- GaAsSiS (P3m1): r2SCAN+rVV10 hole mass (harmonic mean over directions) 0.389 m_e
- Ga2Sc2BN5 (Imm2): DD-RSH-CAM calculated smallest direct gap 3.488 eV
- Mg2Rh4GaSn (P4/mmm): r2SCAN plasma energy (a) 4.5 eV, plasma energy (c) 4.5 eV
- spurrite Ca5Si2O8(CO3), oxygen monovacancy (V(O)), on the 4e position, fractional coordinates 0.03, 0.15, 0.62: r2SCAN with HSE06 band edges (remark: further charges may be stable) unpaired electrons (charge +2) 0.00, unpaired electrons (charge +1) 1, unpaired electrons (charge 0) 0.00
- K2CuBr2Cl2 (Fmmm): r2SCAN+rVV10 shifted to the HSE06 gap calculated onset above band gap 0.18 eV, onset of direct absorption at 10 per μm 2.57 eV, direct absorption at 589 nm 0.00 per μm, efficiency of an ideal solar cell 0.5 μm thick by direct absorption 6.8 %
- ordered NaNbSe0.5S2.5 (Cm): r2SCAN volume 20 Å³ per atom
- SrThF6 (Fm-3m): r2SCAN+SOC calculated smallest direct gap 7.334 eV
- Ba6Hf5S16 (I4/mmm), (001) face, S-terminated, with Ba beneath: r2SCAN+rVV10 outer atoms move out from slab middle (S) 0.02 Å
- TbBr3 (P63/mmc): r2SCAN+rVV10 (remark: 4f levels left out) energy above hull 106 meV/atom, density 4.40 g/cm³ [measured: TbBr3 (FeCl3 type, R-3): density 4.67 g/cm³]
- Ra2NbVO6 (I4/mmm): r2SCAN+U energy above hull 18 meV/atom, density 8.30 g/cm³, formation energy with spin-orbit coupling -3.040 eV/atom
- NaTlSeTe (I212121): PBEsol (remark: without LO-TO splitting) top optical phonon 184 cm⁻¹
- BaTaF7 (Pa-3), (100) face, F-terminated, with F, F (out of TaF), F, Ta (out of TaF) and F beneath, from the bulk band edges: HSE06 surface ionization energy 12.2 eV